formula; space group; theory; r2SCAN-calculated gap in the absence of spin-orbit effects [eV]
tetragonal Ba2SrSn2O7; I4/mmm, tetragonal; r2SCAN; 2.87
monoclinic SrAcAlS4; P21/m, monoclinic; r2SCAN; 2.39
tetragonal NaTlCaF6; P42nm, tetragonal; r2SCAN; 4.40
rhombohedral BaHfS3; R-3, rhombohedral; r2SCAN; 2.89